Calculated properties

r²SCANh gives AgCdAlTe$_3$ (space group Cm, No. 8) a magnetic moment of 0.00 μB/formula unit.
r²SCAN-L predicts that MgPt (space group P4/mmm, No. 123) has a magnetic moment of 0.00 μB/formula unit.
AM05 predicts that Co$_2$NiIn$_2$ (space group R3m, No. 160) (remark: another spin order may be lower) has a magnetic moment of 2.85 μB/formula unit.
PBEsol+SOC predicts that NdAs2O4Cl (space group P4/mmm) (remark: another spin order may be lower) has a magnetic moment of 2.82 μB/formula unit.
DFT-r2SCAN gives CuAuS (space group Cmcm, No. 63) a magnetic moment of 0.00 μB/formula unit.
DFT-PBEsol predicts that hexagonal Mn$_5$Si$_3$ has a magnetic moment of 11.12 μB/formula unit.
DFT-r2SCAN predicts that Y$_2$CuHfO$_6$ (space group P4/mmm, No. 123) (remark: the magnetic order is undecided) has a magnetic moment of 0.9 μB/formula unit.
DFT-PBE gives CsCl-type MnHg a magnetic moment of 0.00 μB/formula unit.
DFT-r2SCAN predicts that BaInNb2N5 (space group P63/mmc) has a magnetic moment of 0.00 μB/formula unit.
DFT-r2SCAN gives Ta$_2$NbS$_6$ (space group Cmcm, No. 63) a magnetic moment of 0.00 μB/formula unit.
r²SCAN+rVV10 gives Tl$_2$PoSe$_4$ (space group C2/m, No. 12) a magnetic moment of 0.00 μB/formula unit.
DFT-r2SCAN gives Tl$_4$BSe$_3$Cl (space group R3m, No. 160) a magnetic moment of 0.00 μB/formula unit.
DFT-r2SCAN gives CdSi2As2 (space group I41/amd) a magnetic moment of 0.00 μB/formula unit.
r²SCAN+rVV10 gives Ba2Cu6P5 (space group I4/mmm) a magnetic moment of 0.00 μB/formula unit.
r²SCAN+rVV10 predicts that In(TeO$_3$)F (space group Pnma, No. 62) has a magnetic moment of 0.00 μB/formula unit.
DFT-r2SCAN gives Zr7Ta8GaC16 (space group P-1) a magnetic moment of 0.00 μB/formula unit.